DFT results

Crystal; Symmetry; Theory; Remark; Result
SrCa4O5; #87; r²SCAN; -; magnetization M 0.00 μB per atom
Zn2SnO4; #65; r²SCAN+SOC; The undoped crystal's own electrons and holes change the coefficient by 10 μV/K or more up to 10¹⁸ per cm³ at 900 K, and the second set's often at heavier doping and lower temperature too. Those values hang on the gap, and on giving electrons and holes the same relaxation time. r2SCAN usually makes a gap too narrow. HSE06 gives these bands a gap of 2.49 eV; 900 K intrinsic carrier concentration 3.3e+16 cm^-3